crystal & space group & theory & convex hull distance ΔE_hull [meV/atom] & cohesive energy per atom [eV per atom] & density of states at the Fermi level [per eV per atom] & γ_band [mJ/(mol K²)] & crystal density [g/cm^3] \\
\hline
tetragonal CaMg4In15 & P4/mmm & r2SCAN & 20 & 2.38 & 0.40 & 18.8 & 6.28 \\